DFT results

- PbMgCl6 (P-31c): r2SCAN cell volume 442.4 Å³, number of atoms in the cell 16
- PbSnSSe (R-3m): r2SCAN conventional cell volume (hexagonal axes) 646.8 Å³, number of formula units Z 6, volume per atom 26.95 Å³
- Y4CoGe8 (Cm): r2SCAN unit cell volume (Z = 2) 521.3 Å³
- Pd10ZnHg (C2/m): vdW-DF2 unit cell volume 416.8 Å³, number of formula units Z 2
- Na2ZnCrF7 (Imma): PBE+U unit cell volume 584.8 Å³, number of formula units Z 4, volume per atom 13.29 Å³
- Ca2GaSbP (P2_1/m): r2SCAN+rVV10 unit cell volume 266.3 Å³, number of formula units Z 2, volume per atom 26.63 Å³
- TiNbNi8Ga2 (P-1): PBEsol unit cell volume 141.7 Å³, number of atoms in the cell 12
- Mg4ZnO5 (C2/m): PBEsol unit cell volume 188.2 Å³, number of formula units Z 2